DFT results

DFT-PBEsol gives ThGeSe [I4/mmm] a unit cell volume (Z = 4) of 280.0 Å³ and a volume per atom of 23.33 Å³.

Stillinger-Weber (force field) predicts that Zn5S3Se2 [C2] has a unit cell volume of 423.9 Å³, a number of formula units Z of 2 and a volume per atom of 21.20 Å³.

DFT-PBEsol predicts that Ca1 Mn3 Te4 [P-3m1, trigonal] (remark: not the ground state) has a unit cell volume (8 atoms) of 189.4 Å³.

r2SCAN+D3(BJ) gives Lu1 Si2 [I41/amd, tetragonal] a unit cell volume of 214.5 Å³, a number of formula units Z of 4 and a volume per atom of 17.87 Å³.

DFT-r2SCAN gives CaCu5-type LaCu5 a unit cell volume (Z = 1) of 93.30 Å³.

DFT-PBE gives Mg5 O6 Zn1 [P-6m2, hexagonal] a unit cell volume of 137.3 Å³ and a number of formula units Z of 1.

PET-MAD-S 1.6+D3(BJ) (machine-learned potential) gives In1 S3 Si1 [C2/m, monoclinic] a unit cell volume of 431.7 Å³ and a number of formula units Z of 4.

RPBE predicts that Al4 La1 [I4/mmm, tetragonal] has a unit cell volume of 215.7 Å³ and a number of atoms in the cell of 10.

DFT-r2SCAN predicts that Cu2ZrSTe2 [C2/m] has a unit cell volume of 565.7 Å³, a number of atoms in the cell of 24 and a volume per atom of 23.57 Å³.

SOGGA predicts that Hg1 Pb1 S3 Se1 Sn2 [Pm, monoclinic] has a unit cell volume (8 atoms) of 190.5 Å³.

DFT-PBEsol predicts that Mg1 N4 Si2 Sn1 [Cm, monoclinic] has a unit cell volume (Z = 2) of 191.2 Å³.

DFT-r2SCAN gives Br2 Sr1 [P21/c, monoclinic] a unit cell volume of 413.3 Å³ and a number of atoms in the cell of 12.

DFT-r2SCAN gives Cr3B4 [Immm] a unit cell volume of 110.2 Å³ and a number of atoms in the cell of 14.

HISS predicts that WHfVO6 [P312] (remark: not the ground state) has a unit cell volume of 99.68 Å³ and a number of atoms in the cell of 9.

PET-OMAD-S (machine-learned potential) gives Al1 In5 N3 P3 [P3m1, trigonal] a unit cell volume (12 atoms) of 231.2 Å³.

r2SCAN+rVV10 predicts that Co3 Nb1 P2 [P21/m, monoclinic] has a unit cell volume (Z = 4) of 278.2 Å³ and a volume per atom of 11.59 Å³.